Ba2Co3Rh3Pb4 (P6/mmm), 1 + 1 superlattice by hybrid DFT (HSE06) (remark: doubtful) -> density of states N(E) averaged over approximately EF ± 0.4 eV 0.486 states/eV per atom, spin polarization near the Fermi level -9.78 %, maximum atom-resolved spin moment 2.071 μ_B
Nb₃Mo₂VC₂N₄ (Cm) by HSE12s -> density of states N(E) averaged over approximately EF ± 0.4 eV 0.266 states/eV per atom
Sr₄GaBi (C2/c), lead incorporated on the bismuth sublattice (PbBi), 1 out of 4 by r2SCAN+SOC -> density of states N(E) averaged over approximately EF ± 0.4 eV 0.657 states/eV per atom
Ca₂Zn₃ (Immm), aluminum incorporated on the zinc sublattice (AlZn) (site 1 of 2), with 16.7% aluminum by HISS -> density of states N(E) averaged over approximately EF ± 0.4 eV 0.370 states/eV per atom